DFT results

Ca3TeO6(11-20) surface (R-3, rhombohedral) / r²SCAN / molecular H2 adsorption energy (DFT, r2SCAN) -0.19 eV